{"compound": "Ba2CoTeO6", "space_group": "No. 225", "method": "r²SCAN+U", "volume of the unit cell (Z = 4) [Å³]": 542.4}
{"compound": "SrGeAs2O8", "space_group": "No. 12", "method": "r2SCAN", "volume of the unit cell [Å³]": 315.1, "number of atoms in the cell": 24}
{"compound": "Sr2MgReSe6", "space_group": "No. 225", "method": "PBE", "volume of the unit cell (Z = 4) [Å³]": 1039}
{"compound": "plutonium sesquioxide", "space_group": "No. 164", "method": "MACE-MPA-0 (machine-learned potential)", "volume of the unit cell [Å³]": 73.94, "number of formula units Z": 1}